- Bi4O4TeS [Cmmm]: r²SCAN volume 19.1 Å³ per atom
- ordered GaSn0.5Ge0.5SbTe4 [Pm]: r²SCAN+rVV10 volume 30.1 Å³ per atom